At the MACE-MPA-0 (machine-learned potential) level, K2TaNbO6 (space group #160) shows a unit cell volume (hexagonal axes) of 402.2 Å³ and a number of formula units Z of 3. According to HSE06, BeTi(AsO4)2 (space group #82) has a unit cell volume of 781.4 Å³ and a number of formula units Z of 4. According to r²SCAN, Ni2MoO5 (space group I41/amd) has a unit cell volume of 399.0 Å³, a number of formula units Z of 4 and a volume per atom of 12.47 Å³. According to PET-MAD-S 1.6 (machine-learned potential), FrCs3Br4 (space group #65) has a unit cell volume of 798.9 Å³ and a number of formula units Z of 2. According to r²SCAN+rVV10, BaAl2Br8 (space group #13) has a unit cell volume of 765.2 Å³ and a number of atoms in the cell of 22. According to r²SCAN, Mn8Si3Sb3 (space group #42) has a unit cell volume of 930.2 Å³ and a number of formula units Z of 4. According to r²SCAN+rVV10, Sn2SbAs (space group R3m) has a unit cell volume (hexagonal axes) of 313.6 Å³ and a number of formula units Z of 3. At the HSE06+D3 level, Pd2OBr2 (space group I41/amd) shows a unit cell volume (Z = 4) of 402.8 Å³. At the r²SCAN level, B2 RuGa shows a unit cell volume (Z = 1) of 26.96 Å³ and a volume per atom of 13.48 Å³. According to r²SCAN, Ba3ZrSn2O9 (space group P4/mmm) has a unit cell volume of 216.0 Å³ and a number of atoms in the cell of 15. According to r²SCAN+rVV10, InGeAsS (space group #156) has a unit cell volume of 100.9 Å³, a number of atoms in the cell of 4 and a volume per atom of 25.23 Å³. According to r²SCAN, Ni20Sn3B6 (space group #225) has a unit cell volume (116 atoms) of 1184 Å³ and a volume per atom of 10.21 Å³. At the PET-MAD-S 1.6 (machine-learned potential) level, V5PtC2 (space group Immm) shows a unit cell volume of 183.0 Å³ and a number of atoms in the cell of 16. At the r²SCAN level, ErP (space group #225) (remark: not the ground state) shows a unit cell volume of 176.0 Å³ and a number of formula units Z of 4. At the WC level, Pt2SnPb (space group #187) shows a unit cell volume of 84.96 Å³ and a number of atoms in the cell of 4. According to MACE-MPA-0 (machine-learned potential), HfSiO4 (space group #216) has a unit cell volume of 561.5 Å³ and a number of atoms in the cell of 24.